DFT results

## C2H4Cl2Pt [P-1]
r²SCAN+rVV10 results
electron density of states mass: 3.8 m_e
effective density of conduction states at 300 K: 1.9e+20 per cm³
distance to the next conduction band: 0.00 eV
hole mass: 26 m_e
hole density of states mass: 13 m_e
effective density of valence states at 300 K: 1.2e+21 per cm³

## LaLuSi2O7 [C2]
MACE-MPA-0 (machine-learned potential) results
lowest optical phonon at the zone centre (negative if imaginary): 62.39 cm⁻¹

## Fe3Ni4Zn [Pmmm]
DFT (r2SCAN) results
energy of formation: -0.10 eV/atom

## MgZn2O3 [Imm2]
r²SCAN+rVV10 results
density: 4.80 g/cm³
energy above competing phases: 55 meV/atom
cohesive energy: 4.35 eV/atom

## BeHgMnTe3 [Imm2]
MACE-MPA-0 (machine-learned potential) results
remark: not the ground state
lowest optical phonon at the zone centre (negative if imaginary): 29.03 cm⁻¹

## V4SnGeN2 [P-6m2]
DFT (r2SCAN) results
unscreened plasma energy of free electrons: 3.31 eV
least unscreened plasma energy over polarisations: 1.91 eV
lowest plasmon: 16.60 eV
plasmonic quality −ε1/ε2 at 633 nm: 0.07
sunlight absorbed by an opaque piece: 44 %
daylight through a 10 nm film: 27 %

## CsNiBr3 [P63/mmc], evaluated at temperature T = 300 K
r²SCAN+U+rVV10 results
frequency below which heat is carried (50%): 43 cm-1
frequency below which heat is carried (90%): 122 cm-1

## V3O2F6 [P-1]
r²SCAN+U results
hole mass (along a): 6.9 m_e
hole mass (along b): 14 m_e

## Ti2NbIr [P42/mmc]
hybrid DFT (HSE06) results
density of states within about 0.2 eV of the Fermi level: 0.744 states/eV per atom

## amorphous zirconium tantalum niobium oxide (Ta/(Zr+Ta+Nb) = 0.28, Nb/(Zr+Ta+Nb) = 0.22)
r²SCAN+rVV10 results
remark: a learned potential made the glass; this method failed its lab check; its conductivities tend to be low
Allen-Feldman thermal conductivity (100 K): 0.413 W/(m K)
Allen-Feldman thermal conductivity (150 K): 0.576 W/(m K)
Allen-Feldman thermal conductivity (200 K): 0.697 W/(m K)
Allen-Feldman thermal conductivity (250 K): 0.784 W/(m K)
Allen-Feldman thermal conductivity (400 K): 0.931 W/(m K)
Allen-Feldman thermal conductivity (500 K): 0.978 W/(m K)

## CoNi7Cu4 [P-3m1]
DFT (r2SCAN) results
plasma frequency: 6.34 eV
rms Fermi velocity: 4.13 ×10⁵ m/s
resistivity times mean free path: 6.65 ×10⁻¹⁶ Ω m²
lowest plasma frequency: 5.24 eV
highest plasma frequency: 6.82 eV
resistivity times mean free path along best axis: 5.42 ×10⁻¹⁶ Ω m²

## CsZnBP2O8 [P-1]
DFT (r2SCAN) results
elastic constant (C44): 14.6 GPa
elastic constant (C55): 18.5 GPa
elastic constant (C66): 28.0 GPa
elastic constant (C14): 0.3 GPa
elastic constant (C15): -5.1 GPa
elastic constant (C16): 7.4 GPa

## Ti5Si2P [I4/mcm]
DFT (r2SCAN) results
mean Bader basin volume (Ti): 11.6 Å³
mean Bader basin volume (Si): 19.6 Å³
mean Bader basin volume (P): 22.4 Å³

## W2MoSe4S2 [P3m1]
DFT (r2SCAN) results
refractive indices for light polarised (across c): 3.767
refractive indices for light polarised (along c): 2.317

## BaGaAlO4 [C2]
DFT (r2SCAN) results
elastic constant (C11): 123 GPa
elastic constant (C12): 63.9 GPa
elastic constant (C13): 49.7 GPa
elastic constant (C22): 118 GPa
elastic constant (C23): 49.8 GPa
elastic constant (C33): 138 GPa

## monoclinic Te2O5 (001) contacted by orthorhombic NiGe (001)
r²SCAN+rVV10 with HSE06 band edges results
remark: this method failed a lab check: a barrier's change between two metals on one substrate
electron barrier: 0.58 eV
hole barrier: 2.76 eV

## Nd2TiO5 [Pnma]
DFT (r2SCAN) results
rms displacement at 298 K (Nd, a): 0.070 Å
rms displacement at 298 K (Nd, b): 0.061 Å
rms displacement at 298 K (Nd, c): 0.070 Å
rms displacement at 298 K (Ti, a): 0.062 Å
rms displacement at 298 K (Ti, b): 0.068 Å
rms displacement at 298 K (Ti, c): 0.063 Å

## BeAg2SiS4 [C2], C2 order
DFT-PBEsol results
energy relative to the I-4 order: 91.14 meV/atom

## TlCu(SO4)2 [P-3]
r²SCAN+U results
computed band gap: 0.62 eV

## LaMo6Te8 [R-3]
r²SCAN+rVV10 results
mean Bader basin volume (La): 23.3 Å³
mean Bader basin volume (Mo): 15.5 Å³
mean Bader basin volume (Te): 32.6 Å³

## Ag2Au5Zn [I4/mmm]
DFT (r2SCAN) results
interband ε2 (0.5 eV): 84
interband ε2 (0.75 eV): 47
interband ε2 (1 eV): 20
interband ε2 (1.25 eV): 13
interband ε2 (1.5 eV): 8.0
interband ε2 (2 eV): 3.3

## P2SeO7 [Pa-3]
hybrid DFT (HSE06) results
electronic permittivity: 3.46
refractive index: 1.86
birefringence: 0.000
reflectance below the gap: 0.090
electronic polarisability: 14.6 Å³ per formula unit

## LaMo2O6 [C2/m]
r²SCAN+U results
bulk modulus: 166 GPa

## MnFeRhGa [P-4m2]
DFT (r2SCAN) results
net moment: 0.55 μB/atom